compound & space group & case & functional & remark & result \\
\hline
ordered Ga$_{0.25}$Al$_{0.75}$N & Pm & $\mathrm{N_{Ga}}$ & r2SCAN with HSE06 band edges & - & ε(2+/+) − E$_{v}$ 1.05 eV; E$_{c}$ − ε(2+/+) 3.88 eV; ε(+/0) − E$_{v}$ 2.38 eV; E$_{c}$ − ε(+/0) 2.55 eV; ε(0/-) − E$_{v}$ 2.53 eV; E$_{c}$ − ε(0/-) 2.40 eV \\
larnite (Ca$_{2}$SiO$_{4}$) & - & $\mathrm{N_{O}}$, Wyckoff 4e, x = 0.33, y = 0.75, z = 0.31 & HSE06 & - & ε(2+/+) − E$_{v}$ 0.90 eV; E$_{c}$ − ε(2+/+) 5.74 eV; ε(+/0) − E$_{v}$ 1.41 eV; E$_{c}$ − ε(+/0) 5.23 eV; ε(0/-) − E$_{v}$ 2.46 eV; E$_{c}$ − ε(0/-) 4.18 eV \\
monoclinic HfO$_{2}$ & - & $\mathrm{Lu_{Hf}}$–$\mathrm{S_{O}}$ center & PBE0 & Lu_Hf–S_O(+7) may not be converged; the host may rearrange around Lu_Hf–S_O(+5); Lu_Hf–S_O(+5) may not be converged; a level of Lu_Hf–S_O may be missing & ε(7+/5+) − E$_{v}$ 0.85 eV \\
CaF$_{2}$ & Pnma & $\mathrm{S_{F}}$, 4c position, (x, y, z) = (0.48, 0.25, 0.84) & r2SCAN with HSE06 band edges & further charges may be stable & ε(3+/2+) − E$_{v}$ 2.40 eV; E$_{c}$ − ε(3+/2+) 7.61 eV; ε(2+/+) − E$_{v}$ 2.61 eV; E$_{c}$ − ε(2+/+) 7.41 eV; ε(+/0) − E$_{v}$ 3.39 eV; E$_{c}$ − ε(+/0) 6.63 eV \\
calcium ferrite-type SrSc$_{2}$O$_{4}$ & - & $\mathrm{Sr_{Sc}}$, 4c position, (x, y, z) = (0.07, 0.25, 0.39) & DD-RSH-CAM & further charges may be stable & ε(0/-) − E$_{v}$ 1.68 eV; E$_{c}$ − ε(0/-) 4.85 eV \\
Ruddlesden-Popper SrLa$_{2}$Al$_{2}$O$_{7}$ & - & $\mathrm{N_{O}}$, Wyckoff 4e, x = 0, y = 0, z = 0.3 & HSE06 & further charges may be stable & ε(3+/0) − E$_{v}$ 1.10 eV; E$_{c}$ − ε(3+/0) 3.28 eV; ε(0/-) − E$_{v}$ 1.81 eV; E$_{c}$ − ε(0/-) 2.57 eV \\
AgCuGa$_{2}$Te$_{2}$Se$_{2}$ & C2 & $\mathrm{v_{Se}}$ & r2SCAN+rVV10 with HSE06 band edges & - & ε(0/-) − E$_{v}$ 1.07 eV; E$_{c}$ − ε(0/-) 0.12 eV; ε(-/2-) − E$_{v}$ 1.07 eV; E$_{c}$ − ε(-/2-) 0.12 eV \\
CsDyS$_{4}$ & P4/nbm & $\mathrm{Cl_{S}}$ & r2SCAN+rVV10 with HSE06 band edges & 4f levels left out & ε(+/0) − E$_{v}$ 0.39 eV; E$_{c}$ − ε(+/0) 1.60 eV; ε(0/-) − E$_{v}$ 0.57 eV; E$_{c}$ − ε(0/-) 1.43 eV \\
Cs2Sn(NH2)6 & P-3 & Eu on Sn's site & r2SCAN+rVV10 with HSE06 band edges & further charges may be stable & ε(0/-) − E$_{v}$ 1.61 eV; E$_{c}$ − ε(0/-) 2.63 eV; ε(-/2-) − E$_{v}$ 4.18 eV; E$_{c}$ − ε(-/2-) 0.06 eV \\
2H-MoS$_{2}$ & P6$_{3}$/mmc & $\mathrm{Fe_{Mo}}$ & HSE06 & - & ε(0/-) − E$_{v}$ 0.64 eV; E$_{c}$ − ε(0/-) 0.81 eV \\
ordered Mg$_{0.8}$Zn$_{0.2}$O & C2/m & $\mathrm{N_{O}}$, Wyckoff site 4i, x = 0.4, y = 0, z = 0.1 & HSE06 & - & ε(+/0) − E$_{v}$ 0.97 eV; E$_{c}$ − ε(+/0) 4.43 eV; ε(0/-) − E$_{v}$ 1.90 eV; E$_{c}$ − ε(0/-) 3.50 eV \\
Si2ON2 & Cmc21 & W on Si's site & HSE06 & - & ε(-/2-) − E$_{v}$ 5.01 eV; E$_{c}$ − ε(-/2-) 1.57 eV; ε(2-/3-) − E$_{v}$ 5.93 eV; E$_{c}$ − ε(2-/3-) 0.66 eV \\
AlN & - & $\mathrm{Mo_{i}}$ & r2SCAN with HSE06 band edges & further charges may be stable & ε(+/0) − E$_{v}$ 3.74 eV; E$_{c}$ − ε(+/0) 1.86 eV \\
ordered BaSe$_{0.8}$S$_{0.2}$ & Immm & $\mathrm{F_{Se}}$, 4j site at (0.5, 0, 0.3) & r2SCAN+rVV10 with HSE06 band edges & - & ε(+/0) − E$_{v}$ 2.80 eV; E$_{c}$ − ε(+/0) 0.04 eV \\
NaCaSiO3(OH) & P21 & P on Si's site & HSE06 & - & ε(+/-) − E$_{v}$ 5.24 eV; E$_{c}$ − ε(+/-) 1.06 eV \\
SrZr$_{4}$(PO$_{4}$)$_{6}$ & R-3 & $\mathrm{v_{O}}$, Wyck. 18f, x/a = 0.0, y/b = 0.18, z/c = 0.09 & DD-RSH-CAM & - & ε(2+/0) − E$_{v}$ 5.09 eV; E$_{c}$ − ε(2+/0) 3.95 eV; ε(0/-) − E$_{v}$ 7.36 eV; E$_{c}$ − ε(0/-) 1.68 eV; ε(-/2-) − E$_{v}$ 9.00 eV \\